Ta2GeSi3 (P4/nmm) by TM → unit-cell volume 176.3 Å³, number of formula units Z 2
triclinic YCrNbO7 (No. 2) by r2SCAN+rVV10 → unit-cell volume (40 atoms) 529.2 Å³
monoclinic C5H5FBrN (No. 11) by r2SCAN+D4 → unit-cell volume (26 atoms) 317.9 Å³
BaY2Se4 (P2/m) by HSEsol → unit-cell volume 220.0 Å³, number of atoms in the cell 7
rhombohedral InGaSbAs (No. 160) by r2SCAN meta-GGA → unit-cell volume (hexagonal axes) 347.4 Å³, number of formula units Z 3
RuSn (Pm-3m) by HSE06 hybrid DFT → unit-cell volume (Z = 1) 32.54 Å³
orthorhombic Mn5As4 (No. 36) by r2SCAN meta-GGA → unit-cell volume 622.1 Å³, number of formula units Z 4, volume per atom 17.28 Å³
rhombohedral LuScB2O6 (No. 148) by PET-OMat-S (machine-learned potential) → unit-cell volume (hexagonal axes) 323.8 Å³, number of formula units Z 3, volume per atom 10.79 Å³
orthorhombic Nb6Mo5Ti (No. 71) by r2SCAN meta-GGA → unit-cell volume (Z = 2) 403.0 Å³
tetragonal HfRh2Cu (No. 123) by r2SCAN meta-GGA → unit-cell volume (Z = 1) 58.32 Å³, volume per atom 14.58 Å³
Ruddlesden-Popper Sr2SnO4 (I4/mmm) by HSE06 hybrid DFT → unit-cell volume 207.9 Å³, number of formula units Z 2, volume per atom 14.85 Å³
rhombohedral Na2CuSnCl6 (No. 146) by r2SCAN meta-GGA → unit-cell volume (hexagonal axes, Z = 3) 716.1 Å³, volume per atom 23.87 Å³
rhombohedral PtNi2Te3S3 (No. 146) by r2SCAN+rVV10 → unit-cell volume (hexagonal axes) 523.2 Å³, number of atoms in the cell 27
monoclinic Zn8Al8BiAs7S8 (No. 8) by r2SCANh → unit-cell volume (Z = 4) 2772 Å³
orthorhombic NbWB2 (No. 38) by DFT-LDA → unit-cell volume (8 atoms) 84.09 Å³
NaMn4HO4 (I-4) by r2SCAN meta-GGA → unit-cell volume (20 atoms) 250.8 Å³, volume per atom 12.54 Å³
monoclinic BaSn2O5 (No. 12) by r2SCAN meta-GGA → unit-cell volume 712.3 Å³, number of atoms in the cell 48
tetragonal CoPtNi2GeSi (No. 99) by HSE06 hybrid DFT → unit-cell volume 73.07 Å³, number of formula units Z 1
tetragonal SrZrPd4Al4 (No. 99) by MACE-MPA-0 (machine-learned potential) → unit-cell volume 187.1 Å³, number of formula units Z 1
monticellite (CaMgSiO4) (Pnma) by PBEsol, at 300 K with vibrations, on the crystal relaxed again in that → unit-cell volume (28 atoms) 343.8 Å³, volume per atom 12.28 Å³
B1 CdS by mBEEF → unit-cell volume (8 atoms) 165.2 Å³
cubic ScZr6N8 (No. 225) by r2SCAN meta-GGA → unit-cell volume (Z = 4) 748.2 Å³
monoclinic ZrMo2O8 (No. 15) by r2SCANh → unit-cell volume (Z = 4) 570.7 Å³
K2SnF6 (P21/c) by r2SCAN meta-GGA → unit-cell volume 356.8 Å³, number of formula units Z 2, volume per atom 19.82 Å³
trigonal CsVMoBr6 (No. 156) by r2SCAN+U → unit-cell volume (9 atoms) 328.6 Å³, volume per atom 36.51 Å³
rhombohedral Pd4In3Ga (No. 146) by r2SCAN meta-GGA → unit-cell volume (hexagonal axes) 411.6 Å³, number of formula units Z 3
TaAs2 (P-1) by r2SCAN meta-GGA → unit-cell volume 108.3 Å³, number of atoms in the cell 6
orthorhombic ScAgGaSn (No. 47) by r2SCAN meta-GGA → unit-cell volume 77.83 Å³, number of formula units Z 1
rhombohedral ScAsO3 (No. 160) by HSE06 hybrid DFT → unit-cell volume (hexagonal axes, Z = 3) 218.2 Å³
orthorhombic Bi2Se3 by HSE06+D3(BJ) → unit-cell volume 529.9 Å³, number of atoms in the cell 20, volume per atom 26.49 Å³
rhombohedral KNaCa2Br6 (No. 146) by HSE06 hybrid DFT → unit-cell volume (hexagonal axes) 1014 Å³, number of atoms in the cell 30, volume per atom 33.81 Å³
Sc4IrGe8 (Pmm2) by r2SCAN meta-GGA → unit-cell volume 238.2 Å³, number of atoms in the cell 13